{"compound": "GaAsO4", "space_group": "C2221", "method": "r2SCAN", "electron effective mass m* [m0]": 0.47}
{"compound": "InGa5Sb6", "space_group": "P3m1", "system": "(10-10) in-plane biaxial strain of -1%", "method": "r2SCAN+D3(BJ)", "energy relative to the unstrained structure [meV per atom]": 2.170, "mean in-plane stress (negative in compression) [GPa]": -1.203}
{"compound": "SrMg2Pd", "space_group": "Cmcm", "method": "r2SCAN", "temperature coefficient of resistance (TCR) at 300 K [% per K]": 0.36, "ρ(77 K) [μΩ-cm]": 2.9, "8 nm wire resistivity at 300 K along the best of three axes [μΩ-cm]": 20, "current-weighted electron mean free path at 300 K [nm]": 11, "τ_Drude (300 K) [fs]": 14, "electronic thermal conductivity from the Wiedemann–Franz law at 300 K [W/(m K)]": 44}
{"compound": "LaZnC", "space_group": "C2/m", "method": "PBEsol", "elastic shear modulus [GPa]": 17, "E-modulus [GPa]": 47}
{"compound": "MoGaAl", "space_group": "P-1", "method": "r2SCAN", "magnitude of e²qQ/h at the Ga site [MHz]": 24.7, "highest-frequency Ga NQR line [MHz]": 13.9, "EFG tensor eigenvalue Vzz for Al [×10²¹ V/m²]": -2.78, "Al-site field-gradient asymmetry parameter": 0.44, "magnitude of e²qQ/h at the Al site [MHz]": 9.86, "highest-frequency Al NQR line [MHz]": 2.85}
{"compound": "SiC", "space_group": "P3m1", "system": "at a temperature of 600 K", "method": "r2SCAN", "third-order anharmonic force in classically sampled thermal configurations as a percent of the harmonic force": 14, "percent of heat-carrying phonon scattering due to four-phonon processes": 3, "100 × κC/(κP + κC)": 1}
{"compound": "Zr4PtSi4", "space_group": "C2/m", "method": "r2SCAN", "bulk modulus K [GPa]": 159}
{"compound": "L12 TiIr3", "system": "vanadium on the titanium site, 1 of 8 replaced", "method": "HSE06", "remark": "doubtful: it includes the strain energy of another functional's geometry", "substitutional energy [eV]": 0.9}
{"compound": "Li2HgSnSe4", "space_group": "I-42m", "method": "r2SCAN+rVV10", "conduction-band density-of-states effective mass [m0]": 0.17, "effective density of states for electrons at T = 300 K [per cm³]": 1.7e+18, "E_CB2 − E_CB1 [eV]": 1.97, "effective mass of holes [m0]": 0.84, "effective hole mass for density of states calculations [m0]": 2.0, "VB effective density of states at 300 K [per cm³]": 6.9e+19}
{"compound": "MnNiSb4", "space_group": "P2/m", "method": "r2SCAN", "46 component of the elastic stiffness tensor in Voigt notation [GPa]": -6.0}
{"compound": "Mo4AlGeC2", "space_group": "Amm2", "method": "SOGGA11", "density of states N(E) averaged over approximately EF ± 0.4 eV [states/eV per atom]": 0.604}
{"compound": "Ca5SnTe6", "space_group": "C2/m", "system": "positive charge carriers (holes)", "method": "HSE06+SOC", "S at carrier concentration 1e+18 cm⁻³ and T = 600 K [μV/K]": 706, "S at carrier concentration 1e+19 cm⁻³ and T = 600 K [μV/K]": 508, "S at carrier concentration 1e+20 cm⁻³ and T = 600 K [μV/K]": 312, "S at carrier concentration 1e+21 cm⁻³ and T = 600 K [μV/K]": 127}
{"compound": "NbV2Mo", "space_group": "P4/mmm", "method": "r2SCAN", "theoretical density [g cm⁻³]": 8.03}
{"compound": "amorphous B46N46H8 at 2.975 g/cm³", "method": "r2SCAN+rVV10", "remark": "a learned potential made the glass; the glass is under strong stress", "κ_min (Cahill-Pohl, 300 K) [W/(m K)]": 2.0, "Cahill–Pohl κ_min(T → ∞) [W/(m K)]": 4.8, "longitudinal sound velocity [km/s]": 13.5, "transverse speed of sound [km/s]": 8.01}
{"compound": "Sr3B2Se6", "space_group": "C2/c", "system": "at 600 K", "method": "r2SCAN+rVV10", "median free path of the heat carriers [nm]": 8.0, "median phonon group velocity (heat-carrying modes) [km/s]": 2.1, "median τ of heat-carrying phonons [ps]": 3.6}
{"compound": "Ba5Sb4(201) surface", "space_group": "Cmce", "system": "outermost layer a half-occupied layer of Ba, subsurface Ba and 2 Sb, from the bulk band edges", "method": "r2SCAN+rVV10", "surface ionization potential [eV]": 3.1}